First-principles data

1. InAlN (75% In) (space group P6_3mc), random mixed crystal: HSE06 hybrid DFT computed band gap with spin-orbit coupling 1.52 eV, computed gap bowing 2.05 eV
2. K2Pu3S6 (space group C2/m): r2SCAN+rVV10 computed band gap with spin-orbit coupling 0.00 eV
3. ordered Zr0.5Ti0.5GeTe (space group P4mm): r2SCAN+rVV10 computed band gap with spin-orbit coupling 0.00 eV
4. CaCoIrAs2 (space group I-4m2): r2SCAN meta-GGA computed band gap with spin-orbit coupling 0.00 eV
5. NdIr3B2 (space group P6/mmm): r2SCAN meta-GGA (remark: 4f levels left out) computed band gap with spin-orbit coupling 0.00 eV
6. Zn0.867Mg0.133O (space group P63mc), random alloy: HSE06 hybrid DFT computed band gap with spin-orbit coupling 2.81 eV, computed gap bowing 0.42 eV
7. AuInZrTe3 (space group Cmcm): HSE06 hybrid DFT computed band gap with spin-orbit coupling 0.00 eV
8. TaRuZn (space group Cmcm): r2SCAN meta-GGA computed band gap with spin-orbit coupling 0.00 eV
9. Rh2IrO6 (space group Pnnm): HSE06 hybrid DFT computed band gap with spin-orbit coupling 0.00 eV
10. MgZnSe (88.9% Mg) (space group F-43m), random mixed crystal: HSE06 hybrid DFT computed band gap with spin-orbit coupling 3.37 eV, computed gap bowing 0.50 eV
11. BN0.929As0.071 (space group P63/mmc), random alloy: HSE06 hybrid DFT (remark: The cell didn't keep the structure that is given, since its atoms moved up to 2.0 Å from their sites and it was strained by 18%, so its values are those of a distorted form) computed band gap with spin-orbit coupling 4.09 eV
12. CdMgSe (62.9% Cd) (space group F-43m), random mixed crystal: HSE06 hybrid DFT computed band gap with spin-orbit coupling 2.11 eV, computed gap bowing 0.39 eV
13. HfNbSi2As2 (space group P4mm): r2SCAN meta-GGA computed band gap with spin-orbit coupling 0.00 eV
14. Y5.333In0.667WO12 (space group R-3), random mixed crystal: HSE06 hybrid DFT computed band gap with spin-orbit coupling 4.43 eV
15. Remeika phase Yb3Co4Ge13: r2SCAN meta-GGA computed band gap with spin-orbit coupling 0.00 eV
16. RhPb (space group P6/mmm): r2SCAN meta-GGA computed band gap with spin-orbit coupling 0.00 eV
17. Ba3Bi4 (space group Cmcm): HSE06 hybrid DFT computed band gap with spin-orbit coupling 0.00 eV
18. Mg8Hg3BeSe12 (space group P1): HSEsol computed band gap with spin-orbit coupling 2.31 eV, density 4.75 g/cm³, energy above competing phases 40 meV/atom
19. ordered Hf1.5Ti0.5Rh (space group P4mm): r2SCAN meta-GGA computed band gap with spin-orbit coupling 0.00 eV
20. CdZn2Se3 (space group Cc), temperature: 300, carriers: electrons, doping: 19: r2SCAN's bands with HSE06's correction to the gap (with spin-orbit coupling) computed band gap with spin-orbit coupling 1.95 eV
21. CaIn2N2 (space group R-3m): HSE06 hybrid DFT computed band gap with spin-orbit coupling 0.00 eV
22. LaPt2AuSi (space group P4/nmm): r2SCAN meta-GGA computed band gap with spin-orbit coupling 0.00 eV
23. B8O (space group P2_1/m): HSE06 hybrid DFT computed band gap with spin-orbit coupling 3.40 eV
24. CdSTe (50% Te) (space group P6_3mc), random mixed crystal: HSE06 hybrid DFT computed band gap with spin-orbit coupling 1.31 eV, computed gap bowing 1.64 eV, bowing with spin-orbit coupling 1.89 eV
25. La3Au9In2 (space group Immm): r2SCAN meta-GGA computed band gap with spin-orbit coupling 0.00 eV
26. Ca2Pt4CuGa3 (space group P-4m2): r2SCAN meta-GGA computed band gap with spin-orbit coupling 0.00 eV
27. OsSi (space group Pm-3m): HSE06 hybrid DFT computed band gap with spin-orbit coupling 0.00 eV [measured: OsSi (cubic FeSi type, P213): band gap = 0.34 eV (300 K)]
28. Ni4PtSn (space group P6/mmm): r2SCAN meta-GGA computed band gap with spin-orbit coupling 0.00 eV
29. ordered RhSb0.5As0.5 (space group P2_1/m): r2SCAN meta-GGA computed band gap with spin-orbit coupling 0.00 eV
30. ZnCdS (63.6% Zn) (space group F-43m), random mixed crystal: HSE06 hybrid DFT computed band gap with spin-orbit coupling 2.74 eV, computed gap bowing 0.66 eV
31. CaAg8Te6 (space group R-3): HSE06 hybrid DFT computed band gap with spin-orbit coupling 0.00 eV
32. Pd6Pt2Ge (space group P-1): r2SCAN meta-GGA computed band gap with spin-orbit coupling 0.00 eV